{"compound": "RuNi2Al3", "space_group": "P-3m1", "system": "+1.5% biaxial strain in the (11-20) plane, other dimensions held", "method": "HSEsol", "density of states N(E) averaged over approximately E_F ± 0.2 eV [states/eV per atom]": 0.350, "ΔE vs. the undeformed cell [meV atom⁻¹]": 7.526, "average in-plane normal stress (+ tensile, − compressive) [GPa]": 6.360}
{"compound": "TaS2", "space_group": "P63/mmc", "method": "r2SCAN+rVV10", "E_exfol [meV/Å^2]": 22.1, "energy cost per atom of exfoliating a layer [meV atom⁻¹]": 70, "single-layer ionisation potential [eV]": 6.13}
{"compound": "In3Ti", "space_group": "I4/mmm, No. 139", "method": "PET-OMat-S (machine-learned potential)", "atomic volume [Å^3/atom]": 21.6}
{"compound": "NiIrMo2", "space_group": "Pmm2, No. 25", "method": "HSE06", "incompressibility [GPa]": 308}
{"compound": "LiN2HO6", "space_group": "C2/c, No. 15", "method": "r²SCAN", "band gap E_g neglecting spin-orbit coupling (r2SCAN) [eV]": 3.67}
{"compound": "BiCa2SrP", "space_group": "P4/mmm, No. 123", "method": "r2SCAN+rVV10", "electron DOS mass m_de [m₀]": 0.078, "CB effective density of states at room temperature [cm^-3]": 5.5e+17, "CB1–CB2 separation [eV]": 0.50, "valence-band hole effective mass [m₀]": 0.30, "effective hole mass for density of states calculations [m₀]": 0.48, "300 K effective density of valence-band states N_V [cm^-3]": 8.3e+18}
{"compound": "a-Si0.69Zr0.24B0.07O0.786N0.786", "method": "r2SCAN+rVV10", "remark": "a learned potential made the glass", "harmonic specific heat at 100 K [J/(g K)]": 0.189, "harmonic specific heat at 150 K [J/(g K)]": 0.313, "harmonic specific heat at 200 K [J/(g K)]": 0.422, "harmonic specific heat at 250 K [J/(g K)]": 0.515, "harmonic specific heat at room temperature [J/(g K)]": 0.591, "harmonic specific heat at 400 K [J/(g K)]": 0.704}
{"compound": "AuCaAs", "space_group": "P63/mmc, No. 194", "method": "r²SCAN", "rms vibrational amplitude of calcium along a single axis at T = 298 K [Å]": 0.112, "rms vibrational amplitude of gold along a single axis at T = 298 K [Å]": 0.113, "rms vibrational amplitude of arsenic along a single axis at T = 298 K [Å]": 0.109}
{"compound": "Ba2LaSbO6", "space_group": "C2/m", "method": "r²SCAN", "strongest infrared line wavenumber [1/cm]": 574, "infrared intensity I_IR of the strongest IR-active phonon [km/mol]": 1126, "infrared intensity sum [km/mol]": 8545, "highest polar LO phonon frequency [1/cm]": 683}
{"compound": "BeTe4SeO10F4", "space_group": "Pm, No. 6", "method": "G0W0 with spin-orbit coupling", "calculated bandgap energy [eV]": 5.89}
{"compound": "La4AsP2Te", "space_group": "P2/m, No. 10", "method": "r2SCAN+rVV10", "stiffness coefficient c46 [GPa]": 21.4}
{"compound": "RuTi3Zr2", "space_group": "R-3m, No. 166", "method": "r²SCAN", "remark": "metallic, and in good metals electrons carry most of the heat", "B/G": 2.75, "longitudinal acoustic velocity [km/s]": 5.54, "shear wave velocity [km/s]": 2.74, "Debye sound velocity v_D [km/s]": 3.08, "Θ_D [K]": 349, "minimum lattice thermal conductivity [W/(m·K)]": 0.89}
{"compound": "La2AgAuGe2", "space_group": "P3m1", "method": "r²SCAN", "average La Bader charge [e]": 1.61, "average Ag Bader charge [e]": -0.57, "average Au Bader charge [e]": -1.04, "average Ge Bader charge [e]": -0.81}
{"compound": "dibismuth tricarbonate", "space_group": "I213, No. 199", "method": "r²SCAN", "band gap E_g neglecting spin-orbit coupling (r2SCAN) [eV]": 4.38}
{"compound": "Mn13O24P2", "space_group": "I4122, No. 98", "method": "r2SCAN+U", "largest site-resolved magnetic moment [μ_B]": 4.24, "saturation magnetisation μ_0M_s [T]": 1.48, "min(E_non-FM) − E_FM [meV per magnetic atom]": 13}
{"compound": "Ba2Ir2Sn2N", "space_group": "C2/m", "method": "r²SCAN", "ΔH_f [eV per atom]": -0.61}
{"compound": "TaCrLaO6", "space_group": "P-31c, No. 163", "method": "r2SCAN+U shifted to the HSE06 gap", "calculated absorption edge offset above E_g [eV]": 0.42, "direct optical absorption onset E_onset at 10 μm⁻¹ [eV]": 2.77, "589 nm absorption coefficient due to k-conserving transitions [per μm]": 0.00, "theoretical maximum power conversion efficiency of a 0.5 μm thick solar cell from direct absorption [%]": 7.7}
{"compound": "orthorhombic Na2PtO2(001)/chalcopyrite CuInTe2(110)", "method": "r2SCAN+rVV10 with HSE06 band edges", "VBO (Na2PtO2 − CuInTe2) [eV]": -0.44, "CBO (Na2PtO2 − CuInTe2) [eV]": 1.92}
{"compound": "Ba3Si6O12N2", "space_group": "P-3, No. 147", "system": "T/K = 300", "method": "r²SCAN", "median MFP of heat-carrying phonons [nm]": 13, "median heat-carrier speed [km/s]": 2.4, "median phonon lifetime (heat-carrying modes) [ps]": 7.0}
{"compound": "YCuMg3S5", "space_group": "C2/m", "method": "r²SCAN", "magnetization M [μB per atom]": 0.00}
{"compound": "In2MgBiO6", "space_group": "R3, No. 146", "method": "r2SCAN shifted to the HSE06 gap", "calculated absorption edge offset above E_g [eV]": 0.39, "direct optical absorption onset E_onset at 10 μm⁻¹ [eV]": 1.21, "589 nm absorption coefficient due to k-conserving transitions [per μm]": 0.00, "theoretical maximum power conversion efficiency of a 0.5 μm thick solar cell from direct absorption [%]": 12.2}
{"compound": "K2As2P", "space_group": "Fmmm, No. 69", "method": "r2SCAN+rVV10 shifted to the HSE06 gap", "calculated absorption edge offset above E_g [eV]": 0.22, "direct optical absorption onset E_onset at 10 μm⁻¹ [eV]": 1.64, "589 nm absorption coefficient due to k-conserving transitions [per μm]": 45, "theoretical maximum power conversion efficiency of a 0.5 μm thick solar cell from direct absorption [%]": 25.0}
{"compound": "Cs2Li2PbBr6", "space_group": "C2/m", "method": "r2SCAN+rVV10", "energy above the convex hull [meV atom⁻¹]": 65, "cohesion energy [eV per atom]": 3.15, "density [g/cm^3]": 4.03, "ΔH_f (incl. SOC) [eV per atom]": -1.591}
{"compound": "hexagonal lanthanum sesquioxide", "space_group": "P-3m1, No. 164", "system": "pair made of La-site Ge and a vacancy on the La sublattice", "method": "PBE0", "remark": "the host may rearrange around Ge_La–v_La(-4); Ge_La–v_La(-4) may not be converged; some electrons of Ge_La–v_La(-6) may be the host's own; Ge_La–v_La(-6) may not be converged; Ge_La–v_La can rearrange into a lower defect; the host may rearrange around Ge_La–v_La(-6)", "(−4/−6) defect level above the top of the valence band [eV]": 5.30}